r²SCAN gives RhPdAs (F-43m) an ε<sub>1</sub> at 633 nm of -5.5 and an absorptive part ε<sub>2</sub> of the complex permittivity for 633 nm light of 14.

r²SCAN gives kyanite-type Al<sub>2</sub>GeO<sub>5</sub> (P-1) a compression modulus of 176 GPa.

r²SCAN predicts that Ra<sub>2</sub>Mg<sub>17</sub> (R-3m) has a crystallographic density D<sub>x</sub> of 2.77 g cm⁻³, an energy relative to competing phases of 0 meV/atom, an atomization energy per atom of 1.72 eV/atom and an electronic DOS g(E<sub>F</sub>) of 0.51 per eV per atom.

r2SCAN+rVV10 gives AgMo(PO<sub>4</sub>)F<sub>2</sub> (P2<sub>1</sub>/m) a crystallographic density D<sub>x</sub> of 4.83 g cm⁻³, an energy relative to competing phases of 80 meV/atom and an atomization energy per atom of 4.95 eV/atom.